Computed values

KNaFeF4 (space group No. 107) by PBE+U -> magnetic moment 0.00 μB per formula unit
La3MgN (space group No. 221) by PBEsol -> total magnetic moment 0.00 μB per formula unit
Na4Cu2SbP (space group No. 38) by r2SCAN -> net moment 0.00 μB/formula unit
Cr2SiB2 (space group No. 65) by r2SCAN -> total spin moment per formula unit 0.00 μB
HfTi4Ta (space group C2/m) by r2SCAN -> magnetic moment 0.00 μB/formula unit
V6MnGa (space group No. 200) by r2SCAN -> total magnetic moment per formula unit 0.14 μB
NaCoTiO4 (space group No. 174) by r2SCAN -> net moment 0.00 μB/formula unit
Cs2MoOCl5 (space group No. 107) by TASK (remark: another spin order may be lower) -> total magnetic moment 1.00 μB per formula unit
Mg5Pt6Tl (space group No. 123) by r2SCAN -> net magnetic moment 0.00 μB per formula unit
Mn3ReO6 (space group No. 2) by r2SCAN (remark: another spin order may be lower) -> net moment 4.0 μB/formula unit
Dy3NiAl3Si2 (space group No. 189) by PBE (remark: 4f moments left out) -> total spin moment 0.00 μB per formula unit
SrAlGeH (space group R-3m) by r2SCAN+rVV10 -> total spin moment 0.00 μB per formula unit